Q: What does r2SCAN+D3 give for amorphous As38Si14Se37Te11 (remark: a learned potential made the glass)?
A: The energy of formation is -0.093 eV/atom.

Task: estimate the DFT-r2SCAN result for amorphous 29.9Al<sub>2</sub>O<sub>3</sub>–58.4SiO<sub>2</sub>–11.7TiO<sub>2</sub> (mol%) (remark: a learned potential made the glass).
Answer: energy of formation -3.012 eV/atom

Task: estimate the DFT-r2SCAN result for amorphous Si63Y37 oxide (remark: a learned potential made the glass).
Answer: energy of formation -3.222 eV/atom

Q: What does DFT-r2SCAN give for amorphous 94.7SiO<sub>2</sub>–5.3Sc<sub>2</sub>O<sub>3</sub> (mol%) (remark: a learned potential made the glass)?
A: The energy of formation is -2.967 eV/atom.